Calculations on tetragonal TaIn₃ intermetallic in I4/mmm with optB88-vdW yield a volume of the unit cell (8 atoms) of 171.7 Å³.
Calculations on trigonal Ga₃PSb₂ in P3m1 with HSE06 yield a conventional cell volume (Z = 1) of 155.9 Å³.
Calculations on LaLu2Zn in P4mm with HSE06 yield a volume of the unit cell of 114.6 Å³ and a number of atoms in the cell of 4.
Calculations on monoclinic CsTl₄F₅ (cesium thallium fluoride) in C2/m with r²SCAN yield a cell volume (40 atoms) of 1021 Å³.